Computed values

La vacancy in LaPS [Pnma] (site 4c at 0.48 0.25 0.85, in the growth that favours it most) was studied in r²SCAN with HSE06 band edges (remark: further charges may be stable), where its formation energy (charge -1, Fermi level at VBM) equals 2.83 eV, its formation energy (charge -2, Fermi level at VBM) equals 3.56 eV and its formation energy (charge -3, Fermi level at VBM) equals 4.51 eV.
Within HSE, Rb₅TlI₆ [No. 12] is found to have a computed minimum direct energy gap of 4.72 eV, a computed electronic band gap Eg with SOC included of 4.25 eV and a computed direct gap Eg,dir with spin-orbit coupling included of 4.26 eV.
La₃Co₂ScO₉ [No. 164] was studied in r²SCAN+U, where its 5d-projected electron count per La site in the occupied bands equals 1.1, its centre of gravity of the occupied La 5d states with respect to the top of the valence band equals -2.83 eV, its 4f-projected electron count per La site in the occupied bands equals 0.2, its centre of gravity of the occupied La 4f states with respect to the top of the valence band equals -1.82 eV, its 3d-projected electron count per Co site in the occupied bands equals 7.1 and its centre of gravity of the occupied Co 3d states with respect to the top of the valence band equals -2.13 eV.
Sc₃Te₂Se [No. 12] was studied in r²SCAN, where its free-carrier plasma energy without interband screening equals 1.88 eV, its lowest of the three principal unscreened plasma energies equals 1.39 eV, its ħω of the lowest plasmon equals 17.57 eV, its −ε1/ε2 at 633 nm equals 0.19, its αs (opaque sample) equals 54 % and its luminous transmittance T_lum for a 10 nm thin film equals 66 %.